Computed values

Formula, Space group, Theory, Remark, Result
TlMo3Te3, P63/m, r2SCAN+rVV10, -, magnetic moment per formula unit 0.00 μB
ZrMg₂O₃, P31m, r2SCAN, -, net magnetic moment 0.00 μB per formula unit
YWC2, Pnma, r2SCAN, -, magnetic moment 0.00 μB/formula unit
Pt₆ReCr, P4/mmm, LDA, another spin order may be lower, total spin moment 3.85 μB per formula unit
CdPtSr, P-62m, LDA, -, magnetic moment 0.00 μB/formula unit
AlFe₆Mo, P4/mmm, r2SCAN, -, net moment per formula unit 13.81 μB
GaTe₂O₄F₃, Pc, HSE06+D3, -, magnetic moment per formula unit 0.00 μB
SnIn₂Te₃, Immm, r2SCAN, -, net moment per formula unit 0.00 μB